Simulation summary

ThTlTe2Br (P2_1/m, #11) by r2SCAN+SOC -> unit-cell volume (10 atoms) 402.3 Å³
LuFe2SiC (Cmcm, #63) by r2SCAN -> conventional cell volume 260.0 Å³, number of formula units Z 4, volume per atom 13.00 Å³
HfSn2Se6 (C2/m, #12) by PET-OMat-S+D3(BJ) (machine-learned potential) -> unit cell volume 457.3 Å³, number of atoms in the cell 18, volume per atom 25.41 Å³
Y3RuGe2 (Pnma, #62) by r2SCAN -> volume of the conventional unit cell 551.8 Å³, number of atoms in the cell 24
BaLaTe4 (C2/m, #12) by r2SCAN -> unit cell volume 886.6 Å³, number of formula units Z 4, volume per atom 36.94 Å³
MgSb2SiTe6 (P-3) by r2SCAN+rVV10 -> volume of the conventional unit cell 1844 Å³, number of atoms in the cell 60
CaNb2O6 (P-3) by HSE06 -> unit-cell volume (Z = 1) 120.0 Å³, volume per atom 13.33 Å³
Mn4FeCo2 (P4/nmm) by r2SCAN -> unit-cell volume (14 atoms) 177.5 Å³